Computed values

With r2SCAN+rVV10, we obtain for CuRb3Se2 (R-3c) (face: (0 0 1)) a proportion of the equilibrium crystal habit covered by {001} faces of 0.0 %.